MnCo2Ge (Fm-3m, #225)
functional: SevenNet-l3i5 (machine-learned potential)
cell volume V (Z = 4): 188.6 Å³
volume per atom: 11.79 Å³

LaNi2Ge2 (I4/mmm)
functional: LDA
cell volume V (Z = 2): 165.5 Å³
volume per atom: 16.55 Å³

KCrF3 (I4/mcm, #140)
functional: r²SCAN+U
cell volume V (20 atoms): 293.2 Å³
volume per atom: 14.66 Å³

NiAu5Sn6 (R-3)
functional: r²SCAN
cell volume V (hexagonal axes, 36 atoms): 787.8 Å³